DFT results

When manganese replacing cadmium (site 2 of 3) in trigonal ordered Mg₀.₅Cd₀.₅S (space group P3m1) (substitution level 1/9) is calculated with HSE06 hybrid DFT, the calculated widest gap near the Fermi level is 2.686 eV, the calculated gap between filled and empty levels is 2.686 eV, the net spin moment of the cell is 5 μB and the largest spin moment on one atom is 4.465 μB.

We ran r2SCAN+rVV10 on MnSbSe4 (space group C2/m) and found that its sizes of spin moments (with spin-orbit coupling, Mn) is 3.17 μB.

We ran r2SCAN meta-GGA on tetragonal LaYPd₅Si₂ (space group P4/mmm) and found that its width of hyperbolic range is 0.00 eV and its mean interband ε2 from 800 to 2500 nm is 33.

When trigonal CsLi₂AcBi₂ (space group P3̄m1) is calculated with r2SCAN+rVV10, the mean electron mass is 0.50 m_e.

We ran r2SCAN meta-GGA on orthorhombic Co₃Ir (space group Pmmm) and found that its reflectance (450 nm) is 59 %, its reflectance (550 nm) is 62 %, its reflectance (633 nm) is 64 % and its reflectance (650 nm) is 64 %.

We ran r2SCAN meta-GGA on monoclinic LiLa₂Mg₂Ge₃ (space group C2/m) (without spin polarization) and found that its density is 4.86 g/cm³, its cohesive energy is 3.79 eV/atom and its states at Fermi level is 0.034 per eV per atom.

When tetragonal Ir₂ZnAl (space group P4/mmm) is calculated with PET-OMat-S (machine-learned potential), the volume is 13.8 Å³/atom.

We ran r2SCAN meta-GGA on tetragonal Ba₂PdIn₄Ga₃ (space group P4̄m2) and found that its absorption of a small sphere in water (400 to 700 nm) is 15 μm²/μm³ and its absorption of a small sphere in water (700 to 1350 nm) is 5.3 μm²/μm³.

When orthorhombic Ta₂NbC₃ (space group Immm) is calculated with HSE06 hybrid DFT, the calculated band gap is 0.00 eV.

When MgRhIrZn (space group F-43m) is calculated with r2SCAN meta-GGA, the unscreened plasma energy of free electrons is 7.30 eV, the lowest plasmon is 16.30 eV, the plasmonic quality −ε1/ε2 at 633 nm is 0.55, the sunlight absorbed by an opaque piece is 31 %, the daylight through a 10 nm film is 39 % and the mean interband ε2 from 800 to 2500 nm is 16.

We ran DFT (PBEsol) on Sr2FeCuO4 (space group C2/m) (at 1.5 GPa) (remark: doubtful: the gap is so narrow that the bands may be crossed or inverted) and found that its calculated band gap is 0.13 eV.

We ran mBEEF on the (001) surface of Hf2Sn (space group I4/mmm) (19.2 Å film) and found that its density of states within about 0.2 eV of the Fermi level is 0.998 states/eV per atom.